| Compound | Space group | Theory | HSE06 birefringence | Index of refraction calculated with HSE06 |
|---|---|---|---|---|
| BeAs2 | I4122, #98 | HSE06, on the structure from r²SCAN+rVV10, of the electrons alone, at long wavelengths | 0.236 | 3.832 |
| 3R β-CuSCN | - | HSE06, on the structure from r²SCAN, of the electrons alone, at long wavelengths | 0.463 | 2.005 |